Computed values

HSE06+D3 predicts that BeAl6O10 in P21/c has a calculated band gap of 7.7 eV.
r2SCAN with spin–orbit coupling gives mobile holes (h⁺) in Ca3SiO5 in #186 a Seebeck coefficient at 900 K (doping 1e+18 per cm³) of 750 μV/K, a Seebeck coefficient at 900 K (doping 1e+19 per cm³) of 551 μV/K, a Seebeck coefficient at 900 K (doping 1e+20 per cm³) of 352 μV/K and a Seebeck coefficient at 900 K (doping 1e+21 per cm³) of 143 μV/K.
r2SCAN+rVV10 with HSE06 band edges gives N on Se's site in rock-salt SrSe in Fm-3m a zero phonon line (electron capture at charge 0) of 1.64 eV, a relaxation energy (electron capture at charge 0) of 0.66 eV, a mean phonon energy (electron capture at charge 0) of 17 meV, a lower bound on the Huang Rhys factor (electron capture at charge 0) of 38.7, a classical barrier to nonradiative capture (electron capture at charge 0) of 0.37 eV and an emission peak if radiative (electron capture at charge 0) of 0.98 eV.
r2SCAN+U gives NiSeO2 in #6 a bulk modulus of 54 GPa.
DFT-r2SCAN gives Pd5CuP in P4/mmm a mean Bader basin volume (Pd) of 15.6 Å³, a mean Bader basin volume (Cu) of 11.7 Å³ and a mean Bader basin volume (P) of 11.9 Å³.
PET-OMat-S (machine-learned potential) predicts that NiLaGe in #109 has a bulk modulus of 85 GPa.
DFT-r2SCAN predicts that PdZnTlF6 in #74 has a mean field temperature of 388 K and a Curie Weiss temperature of -428 K.
DFT-r2SCAN predicts that Y2Bi2O7 in P21 has a mean Bader basin volume (Y) of 12.9 Å³, a mean Bader basin volume (Bi) of 15.7 Å³ and a mean Bader basin volume (O) of 14.7 Å³.